Calculated properties

IrCu2Zn6 (P-3m1) | DFT (r2SCAN) | ρλ product along the least favorable axis: 12.0 ×10⁻¹⁶ Ω m²